Calculated properties

At the r2SCAN level, Bi5Y3O12 (space group #217) shows a heat capacity at constant volume (50 K) of 102 J/(mol K), a heat capacity at constant volume (100 K) of 212 J/(mol K), a heat capacity at constant volume (200 K) of 346 J/(mol K), a heat capacity at constant volume (298 K) of 412 J/(mol K), a heat capacity at constant volume (600 K) of 472 J/(mol K) and a heat capacity at constant volume (1000 K) of 490 J/(mol K).
According to r2SCAN+rVV10, Bi2OS2 (space group #12) has a heat capacity at constant volume (50 K) of 41.5 J/(mol K), a heat capacity at constant volume (100 K) of 73.5 J/(mol K), a heat capacity at constant volume (200 K) of 102.0 J/(mol K), a heat capacity at constant volume (298 K) of 112.5 J/(mol K), a heat capacity at constant volume (600 K) of 121.5 J/(mol K) and a heat capacity at constant volume (1000 K) of 123.5 J/(mol K).
At the r2SCAN level, Ga8Rh3Y3 (space group #71) shows a heat capacity at constant volume (50 K) of 109 J/(mol K), a heat capacity at constant volume (100 K) of 239 J/(mol K), a heat capacity at constant volume (200 K) of 315 J/(mol K), a heat capacity at constant volume (298 K) of 333 J/(mol K), a heat capacity at constant volume (600 K) of 344 J/(mol K) and a heat capacity at constant volume (1000 K) of 347 J/(mol K).
According to r2SCAN, MoMg3N4 (space group #12) has a heat capacity at constant volume (50 K) of 10.4 J/(mol K), a heat capacity at constant volume (100 K) of 43.2 J/(mol K), a heat capacity at constant volume (200 K) of 105.6 J/(mol K), a heat capacity at constant volume (298 K) of 141.6 J/(mol K), a heat capacity at constant volume (600 K) of 180.8 J/(mol K) and a heat capacity at constant volume (1000 K) of 192.0 J/(mol K).
At the r2SCAN level, KNaEuTaO5 (space group P4/nmm) shows a heat capacity at constant volume (50 K) of 40.5 J/(mol K), a heat capacity at constant volume (100 K) of 93.6 J/(mol K), a heat capacity at constant volume (200 K) of 153.0 J/(mol K), a heat capacity at constant volume (298 K) of 181.8 J/(mol K), a heat capacity at constant volume (600 K) of 211.5 J/(mol K) and a heat capacity at constant volume (1000 K) of 219.6 J/(mol K).
According to r2SCAN, barium cyanate (BaC2O2N2) (space group #167) has a heat capacity at constant volume (50 K) of 25.9 J/(mol K), a heat capacity at constant volume (100 K) of 51.1 J/(mol K), a heat capacity at constant volume (200 K) of 77.7 J/(mol K), a heat capacity at constant volume (298 K) of 97.3 J/(mol K), a heat capacity at constant volume (600 K) of 137.2 J/(mol K) and a heat capacity at constant volume (1000 K) of 157.5 J/(mol K).
At the r2SCAN+rVV10 level, Cs3OCl (space group #62) shows a heat capacity at constant volume (50 K) of 73.5 J/(mol K), a heat capacity at constant volume (100 K) of 102.5 J/(mol K), a heat capacity at constant volume (200 K) of 117.5 J/(mol K), a heat capacity at constant volume (298 K) of 121.5 J/(mol K), a heat capacity at constant volume (600 K) of 124.0 J/(mol K) and a heat capacity at constant volume (1000 K) of 124.5 J/(mol K).
According to r2SCAN+rVV10, dipotassium diselenide (K2Se2) (space group #189) has a heat capacity at constant volume (50 K) of 50.4 J/(mol K), a heat capacity at constant volume (100 K) of 79.2 J/(mol K), a heat capacity at constant volume (200 K) of 93.6 J/(mol K), a heat capacity at constant volume (298 K) of 96.8 J/(mol K), a heat capacity at constant volume (600 K) of 99.2 J/(mol K) and a heat capacity at constant volume (1000 K) of 99.6 J/(mol K).
At the r2SCAN+rVV10 level, Ga2Te2S (space group #9) shows a heat capacity at constant volume (50 K) of 48.0 J/(mol K), a heat capacity at constant volume (100 K) of 82.5 J/(mol K), a heat capacity at constant volume (200 K) of 109.5 J/(mol K), a heat capacity at constant volume (298 K) of 117.0 J/(mol K), a heat capacity at constant volume (600 K) of 123.0 J/(mol K) and a heat capacity at constant volume (1000 K) of 124.0 J/(mol K).
According to r2SCAN+rVV10, SnAg2Se2S (space group #36) has a heat capacity at constant volume (50 K) of 68.4 J/(mol K), a heat capacity at constant volume (100 K) of 108.0 J/(mol K), a heat capacity at constant volume (200 K) of 135.6 J/(mol K), a heat capacity at constant volume (298 K) of 142.8 J/(mol K), a heat capacity at constant volume (600 K) of 147.6 J/(mol K) and a heat capacity at constant volume (1000 K) of 148.8 J/(mol K).
At the r2SCAN+rVV10 level, InGa2As3 (space group Cc) shows a heat capacity at constant volume (50 K) of 45.0 J/(mol K), a heat capacity at constant volume (100 K) of 92.4 J/(mol K), a heat capacity at constant volume (200 K) of 129.6 J/(mol K), a heat capacity at constant volume (298 K) of 139.8 J/(mol K), a heat capacity at constant volume (600 K) of 147.0 J/(mol K) and a heat capacity at constant volume (1000 K) of 148.8 J/(mol K).
At the r2SCAN level, Ga3Tb (space group #194) shows a heat capacity at constant volume (50 K) of 38.0 J/(mol K), a heat capacity at constant volume (100 K) of 74.0 J/(mol K), a heat capacity at constant volume (200 K) of 92.0 J/(mol K), a heat capacity at constant volume (298 K) of 96.4 J/(mol K), a heat capacity at constant volume (600 K) of 98.8 J/(mol K) and a heat capacity at constant volume (1000 K) of 99.6 J/(mol K).
According to r2SCAN+U, BaMo2P4O14 (space group #15) has a heat capacity at constant volume (50 K) of 61 J/(mol K), a heat capacity at constant volume (100 K) of 145 J/(mol K), a heat capacity at constant volume (200 K) of 265 J/(mol K), a heat capacity at constant volume (298 K) of 340 J/(mol K), a heat capacity at constant volume (600 K) of 449 J/(mol K) and a heat capacity at constant volume (1000 K) of 494 J/(mol K).
At the r2SCAN+U level, Cr3CoY4O12 (space group #2) shows a heat capacity at constant volume (50 K) of 36 J/(mol K), a heat capacity at constant volume (100 K) of 128 J/(mol K), a heat capacity at constant volume (200 K) of 290 J/(mol K), a heat capacity at constant volume (298 K) of 376 J/(mol K), a heat capacity at constant volume (600 K) of 462 J/(mol K) and a heat capacity at constant volume (1000 K) of 486 J/(mol K).
According to r2SCAN, IrSbTe (space group P213) has a heat capacity at constant volume (50 K) of 21.3 J/(mol K), a heat capacity at constant volume (100 K) of 50.4 J/(mol K), a heat capacity at constant volume (200 K) of 67.2 J/(mol K), a heat capacity at constant volume (298 K) of 71.4 J/(mol K), a heat capacity at constant volume (600 K) of 73.8 J/(mol K) and a heat capacity at constant volume (1000 K) of 74.4 J/(mol K).
At the r2SCAN+rVV10 level, CuC4ONH7Cl (space group #12) shows a heat capacity at constant volume (50 K) of 42 J/(mol K), a heat capacity at constant volume (100 K) of 80 J/(mol K), a heat capacity at constant volume (200 K) of 128 J/(mol K), a heat capacity at constant volume (298 K) of 159 J/(mol K), a heat capacity at constant volume (600 K) of 236 J/(mol K) and a heat capacity at constant volume (1000 K) of 291 J/(mol K).
At the r2SCAN level, ScSmSi (space group #139) shows a heat capacity at constant volume (50 K) of 21.0 J/(mol K), a heat capacity at constant volume (100 K) of 46.8 J/(mol K), a heat capacity at constant volume (200 K) of 65.4 J/(mol K), a heat capacity at constant volume (298 K) of 70.2 J/(mol K), a heat capacity at constant volume (600 K) of 73.5 J/(mol K) and a heat capacity at constant volume (1000 K) of 74.4 J/(mol K).
At the r2SCAN level, CuCs2F4 (space group #64) shows a heat capacity at constant volume (50 K) of 60.9 J/(mol K), a heat capacity at constant volume (100 K) of 106.4 J/(mol K), a heat capacity at constant volume (200 K) of 145.6 J/(mol K), a heat capacity at constant volume (298 K) of 159.6 J/(mol K), a heat capacity at constant volume (600 K) of 170.1 J/(mol K) and a heat capacity at constant volume (1000 K) of 172.9 J/(mol K).
According to r2SCAN, HfMnSr2S5 (space group #36) has a heat capacity at constant volume (50 K) of 63.0 J/(mol K), a heat capacity at constant volume (100 K) of 132.3 J/(mol K), a heat capacity at constant volume (200 K) of 190.8 J/(mol K), a heat capacity at constant volume (298 K) of 207.9 J/(mol K), a heat capacity at constant volume (600 K) of 220.5 J/(mol K) and a heat capacity at constant volume (1000 K) of 223.2 J/(mol K).
According to r2SCAN, Li6GeBr8 (space group #225) has a heat capacity at constant volume (50 K) of 160 J/(mol K), a heat capacity at constant volume (100 K) of 276 J/(mol K), a heat capacity at constant volume (200 K) of 342 J/(mol K), a heat capacity at constant volume (298 K) of 358 J/(mol K), a heat capacity at constant volume (600 K) of 370 J/(mol K) and a heat capacity at constant volume (1000 K) of 372 J/(mol K).
At the r2SCAN level, Ba2Ge (space group #62) shows a heat capacity at constant volume (50 K) of 48.9 J/(mol K), a heat capacity at constant volume (100 K) of 66.3 J/(mol K), a heat capacity at constant volume (200 K) of 72.6 J/(mol K), a heat capacity at constant volume (298 K) of 73.8 J/(mol K), a heat capacity at constant volume (600 K) of 74.7 J/(mol K) and a heat capacity at constant volume (1000 K) of 74.7 J/(mol K).
At the r2SCAN level, In3GaP4 (space group P-43m) shows a heat capacity at constant volume (50 K) of 52.8 J/(mol K), a heat capacity at constant volume (100 K) of 102.4 J/(mol K), a heat capacity at constant volume (200 K) of 159.2 J/(mol K), a heat capacity at constant volume (298 K) of 179.2 J/(mol K), a heat capacity at constant volume (600 K) of 194.4 J/(mol K) and a heat capacity at constant volume (1000 K) of 197.6 J/(mol K).
At the r2SCAN level, Cs2RbFe(CN)6 (space group P21/c) shows a heat capacity at constant volume (50 K) of 120 J/(mol K), a heat capacity at constant volume (100 K) of 184 J/(mol K), a heat capacity at constant volume (200 K) of 262 J/(mol K), a heat capacity at constant volume (298 K) of 301 J/(mol K), a heat capacity at constant volume (600 K) of 342 J/(mol K) and a heat capacity at constant volume (1000 K) of 368 J/(mol K).
At the r2SCAN level, cupric metaphosphate (CuP2O6) (space group #15) shows a heat capacity at constant volume (50 K) of 23.4 J/(mol K), a heat capacity at constant volume (100 K) of 57.6 J/(mol K), a heat capacity at constant volume (200 K) of 109.8 J/(mol K), a heat capacity at constant volume (298 K) of 142.2 J/(mol K), a heat capacity at constant volume (600 K) of 190.8 J/(mol K) and a heat capacity at constant volume (1000 K) of 209.7 J/(mol K).
According to r2SCAN, Ge3O4 (space group #55) has a heat capacity at constant volume (50 K) of 21.0 J/(mol K), a heat capacity at constant volume (100 K) of 55.3 J/(mol K), a heat capacity at constant volume (200 K) of 107.8 J/(mol K), a heat capacity at constant volume (298 K) of 135.8 J/(mol K), a heat capacity at constant volume (600 K) of 163.1 J/(mol K) and a heat capacity at constant volume (1000 K) of 170.1 J/(mol K).
At the r2SCAN+U+rVV10 level, PtMn3O8 (space group #166) shows a heat capacity at constant volume (50 K) of 20 J/(mol K), a heat capacity at constant volume (100 K) of 56 J/(mol K), a heat capacity at constant volume (200 K) of 145 J/(mol K), a heat capacity at constant volume (298 K) of 206 J/(mol K), a heat capacity at constant volume (600 K) of 271 J/(mol K) and a heat capacity at constant volume (1000 K) of 288 J/(mol K).
According to r2SCAN, AuCuY2O4 (space group #187) has a heat capacity at constant volume (50 K) of 45.6 J/(mol K), a heat capacity at constant volume (100 K) of 84.8 J/(mol K), a heat capacity at constant volume (200 K) of 136.8 J/(mol K), a heat capacity at constant volume (298 K) of 163.2 J/(mol K), a heat capacity at constant volume (600 K) of 188.8 J/(mol K) and a heat capacity at constant volume (1000 K) of 195.2 J/(mol K).
At the r2SCAN level, Al2GeO4 (space group #40) shows a heat capacity at constant volume (50 K) of 16.8 J/(mol K), a heat capacity at constant volume (100 K) of 46.2 J/(mol K), a heat capacity at constant volume (200 K) of 91.7 J/(mol K), a heat capacity at constant volume (298 K) of 120.4 J/(mol K), a heat capacity at constant volume (600 K) of 156.1 J/(mol K) and a heat capacity at constant volume (1000 K) of 167.3 J/(mol K).
According to r2SCAN, BaAl2GeS6 (space group P1) has a heat capacity at constant volume (50 K) of 62 J/(mol K), a heat capacity at constant volume (100 K) of 121 J/(mol K), a heat capacity at constant volume (200 K) of 188 J/(mol K), a heat capacity at constant volume (298 K) of 216 J/(mol K), a heat capacity at constant volume (600 K) of 240 J/(mol K) and a heat capacity at constant volume (1000 K) of 246 J/(mol K).
At the r2SCAN+rVV10 level, GeSbSe (space group #52) shows a heat capacity at constant volume (50 K) of 30.3 J/(mol K), a heat capacity at constant volume (100 K) of 51.6 J/(mol K), a heat capacity at constant volume (200 K) of 66.9 J/(mol K), a heat capacity at constant volume (298 K) of 71.1 J/(mol K), a heat capacity at constant volume (600 K) of 73.8 J/(mol K) and a heat capacity at constant volume (1000 K) of 74.4 J/(mol K).
At the r2SCAN level, TiCu2Ag2S4 (space group #121) shows a heat capacity at constant volume (50 K) of 71.1 J/(mol K), a heat capacity at constant volume (100 K) of 130.5 J/(mol K), a heat capacity at constant volume (200 K) of 185.4 J/(mol K), a heat capacity at constant volume (298 K) of 204.3 J/(mol K), a heat capacity at constant volume (600 K) of 218.7 J/(mol K) and a heat capacity at constant volume (1000 K) of 222.3 J/(mol K).
At the r2SCAN level, Ba4ZrN4 (space group P-1) shows a heat capacity at constant volume (50 K) of 74.7 J/(mol K), a heat capacity at constant volume (100 K) of 129.6 J/(mol K), a heat capacity at constant volume (200 K) of 179.1 J/(mol K), a heat capacity at constant volume (298 K) of 198.9 J/(mol K), a heat capacity at constant volume (600 K) of 216.9 J/(mol K) and a heat capacity at constant volume (1000 K) of 221.4 J/(mol K).